{"compound": "CrLi5Br2Cl6", "space_group": "Cmmm", "method": "HSE06", "calculated band gap [eV]": 3.57}
{"compound": "AlCu3Sc4", "space_group": "P4/mmm", "method": "r²SCAN", "permittivity at 633 nm (ε1)": -0.17, "permittivity at 633 nm (ε2)": 11}